Simulation summary

[r2SCAN] Hf4CoNiAs2 (Pm): elastic constant (C46) = 11.7 GPa